Calculations on orthorhombic RuMnCr$_2$ (#47) with DFT (r2SCAN) yield a colour CIELAB (L*) of 78, a colour CIELAB (a*) of 1, a colour CIELAB (b*) of -1 and a colour CIELAB (C*) of 1. Calculations on trigonal SiBi$_4$Se$_7$ (#164) (-1.5% isotropic strain within the (0001) plane) with SCAN0 yield a theoretical smallest direct gap of 1.536 eV. With DFT (r2SCAN), we obtain for orthorhombic Ni$_3$Sc$_2$Si$_4$ (#64) a mean Bader basin volume (Sc) of 10.4 Å³, a mean Bader basin volume (Ni) of 13.5 Å³ and a mean Bader basin volume (Si) of 14.9 Å³. With PBE0, we obtain for tetragonal BeAgNaSiS$_4$ (#82) a theoretical band gap of 4.66 eV. With DFT (r2SCAN), we obtain for CaY2Cu6 (P6/mmm) a reflectance (450 nm) of 47 %, a reflectance (550 nm) of 60 %, a reflectance (633 nm) of 73 % and a reflectance (650 nm) of 73 %. Calculations on MgHg3Se2Te2 (Cmm2) with DFT-PBEsol yield a mean lattice thermal conductivity at 300 K of 0.490 W/(m K) and a mean lattice thermal conductivity at 300 K with a single isotope of each element of 0.490 W/(m K). With PBE0, we obtain for the fluorine-vacancy pair ($\mathrm{F_{O}}$–$\mathrm{v_{O}}$) in rutile germanium(IV) oxide a binding energy (positive if they attract) (F_O(+1) + v_O(+2) → F_O–v_O(+3)) of -0.48 eV and a binding energy (positive if they attract) (F_O(+1) + v_O(0) → F_O–v_O(+1)) of 0.49 eV. Calculations on hole carriers in anti-Ruddlesden-Popper Sr$_4$P$_2$O (#139) with r²SCAN + spin-orbit coupling yield a Seebeck coefficient at 600 K (doping 1e+18 per cm³) of 701 μV/K, a Seebeck coefficient at 600 K (doping 1e+19 per cm³) of 503 μV/K, a Seebeck coefficient at 600 K (doping 1e+20 per cm³) of 310 μV/K and a Seebeck coefficient at 600 K (doping 1e+21 per cm³) of 138 μV/K. With DFT (r2SCAN), we obtain for Na2SnGe2O6(OH)2 (P-1) a bulk over shear modulus of 1.71, a longitudinal sound speed of 5.21 km/s, a transverse sound speed of 2.99 km/s, a mean sound speed of 3.32 km/s, a Debye temperature of 435 K and a minimum lattice thermal conductivity of 1.2 W/(m K). With DFT (r2SCAN), we obtain for cubic Sc$_3$CaN (#221) a density of 3.061 g/cm³, a mean distance to the nearest neighbour of 2.534 Å, a lattice constant a of 4.680 Å and a mean distance from the Ca site to its 12 nearest neighbours of 3.309 Å. Calculations on La4Pd3Rh (P-1) (P1 order with 25% unlike pairs) with DFT (r2SCAN) yield a formation energy of -0.85 eV/atom. Calculations on trigonal Cu$_2$BaGeS$_4$ (#152) with DFT (r2SCAN) yield a shear modulus of 33.6 GPa, a Young's modulus of 85.7 GPa, a Poisson ratio of 0.27, a density of 4.47 g/cm³, a hydrostatic bulk modulus of 63.0 GPa and a universal anisotropy index of 0.01. Measurements on Cu2BaGeS4 (trigonal) find a density of 4.473 g/cm³ (calculated from X-ray cell).